First-principles data

LDA against the same mixture predicts that Li4Pt3O8 in R-3m (compare: mixture) has an energy in LDA above the mixture of its competing phases of 41 meV per atom.

LDA against the same mixture predicts that KMoO3 in Pm-3m (compare: mixture) has an energy in LDA above the mixture of its competing phases of -99 meV per atom.